{"compound": "lanthanum zinc silicide La₃Zn₃Si₂", "space_group": "Cmcm", "method": "r2SCAN", "density of states at the Fermi level [per eV per atom]": 0.52}
{"compound": "CdGeO3", "space_group": "C2/c", "method": "r2SCAN", "electron density-of-states effective mass [m₀]": 0.29, "effective density of states for electrons at room temperature [per cm³]": 3.8e+18, "gap to the next-higher conduction band [eV]": 3.22, "hole mass [m₀]": 3.0, "m*_DOS,h [m₀]": 4.7, "VB effective density of states at room temperature [per cm³]": 2.6e+20}
{"compound": "lanthanum copper silicide La₈CuSi₂", "space_group": "C2/m", "method": "r2SCAN", "average Bader volume of La [Å³]": 29.4, "average Bader volume of Cu [Å³]": 28.6, "average Bader volume of Si [Å³]": 32.9}
{"compound": "rubidium lithium palladium oxide Rb₂Li₁₄Pd₃O₁₄", "space_group": "Immm", "method": "r2SCAN", "cell volume per atom [Å³ per atom]": 10}